Computed values

r²SCAN predicts that intermetallic BaLaPt2Bi2 [#164] has a minimum optical phonon frequency ω_min at the Γ point (imaginary modes negative) of 40.59 cm-1.
r²SCAN+rVV10 predicts that Rb3AgHg2Cl9 (rubidium silver mercury chloride) [#164] has a mean atomic volume of 27.8 Å3/atom.
r²SCAN predicts that the HfO2/crystalline HfAlC2 interface, with 4.5 O/nm² at the interface (remark: a learned potential made the glass) has a work function of the separated electrode of 5.245 eV.
HSE gives γ-magnesium hydride (uniaxial strain ε = +1.6% along [010]) a d_max from H to its first coordination shell of 2.000 Å and an average transverse strain of -0.350 %.